Calculated properties

We ran r2SCAN on ZrRh5P (P4/mmm) and found that its modulus of rigidity (G) is 106 GPa, its elastic modulus (E) is 276 GPa, its ν is 0.30, its D_calc is 10.3 g cm⁻³, its bulk modulus B is 234 GPa and its Ranganathan–Ostoja-Starzewski anisotropy index is 0.33. We ran r2SCAN on LaPdGa2Al (I-4m2) and found that its modulus of rigidity (G) is 40.7 GPa, its elastic modulus (E) is 107 GPa, its ν is 0.31, its D_calc is 6.94 g cm⁻³, its bulk modulus B is 94.3 GPa and its Ranganathan–Ostoja-Starzewski anisotropy index is 0.20. When HfPtSi (Pnma) is calculated with r2SCAN, the modulus of rigidity (G) is 110 GPa, the elastic modulus (E) is 281 GPa, the ν is 0.27, the D_calc is 13.9 g cm⁻³, the bulk modulus B is 205 GPa and the Ranganathan–Ostoja-Starzewski anisotropy index is 0.12. We ran r2SCAN on tetragonal intermetallic Sr2Au4ZnAl3 (P-4m2) and found that its modulus of rigidity (G) is 22.5 GPa, its elastic modulus (E) is 61.8 GPa, its ν is 0.37, its D_calc is 8.65 g cm⁻³, its bulk modulus B is 79.8 GPa and its Ranganathan–Ostoja-Starzewski anisotropy index is 0.89. When Cs3RbPb2Ge2 (C2) is calculated with r2SCAN, the modulus of rigidity (G) is 4 GPa and the elastic modulus (E) is 11 GPa. We ran r2SCAN on TaNbO4 (C2/m) and found that its modulus of rigidity (G) is 112 GPa and its elastic modulus (E) is 286 GPa. We ran r²SCAN+rVV10 on tetragonal lanthanum tin selenide (La2SnSe) (I41/amd) and found that its modulus of rigidity (G) is 33.4 GPa, its elastic modulus (E) is 84.2 GPa, its ν is 0.26, its D_calc is 6.18 g cm⁻³, its bulk modulus B is 58.9 GPa and its Ranganathan–Ostoja-Starzewski anisotropy index is 1.6. We ran r²SCAN+rVV10 on PbBrCl (Pnma) and found that its modulus of rigidity (G) is 16 GPa and its elastic modulus (E) is 41 GPa. When monoclinic intermetallic MgNi11 (C2/m) is calculated with r2SCAN, the modulus of rigidity (G) is 95.9 GPa, the elastic modulus (E) is 247 GPa, the ν is 0.29, the D_calc is 8.53 g cm⁻³, the bulk modulus B is 192 GPa and the Ranganathan–Ostoja-Starzewski anisotropy index is 0.97. When Ba2FeZrO6 (Fm-3m) is calculated with r²SCAN+U, the modulus of rigidity (G) is 68.5 GPa, the elastic modulus (E) is 179 GPa, the ν is 0.30, the D_calc is 6.34 g cm⁻³, the bulk modulus B is 151 GPa and the Ranganathan–Ostoja-Starzewski anisotropy index is 1.2. We ran r2SCAN on Sr2CaPd8Pt (R-3m) and found that its modulus of rigidity (G) is 40.3 GPa, its elastic modulus (E) is 108 GPa, its ν is 0.34, its D_calc is 9.19 g cm⁻³, its bulk modulus B is 113 GPa and its Ranganathan–Ostoja-Starzewski anisotropy index is 0.19. We ran r²SCAN+rVV10 on monoclinic cadmium telluride (CdTe3) (C2/c) and found that its modulus of rigidity (G) is 18 GPa and its elastic modulus (E) is 43 GPa.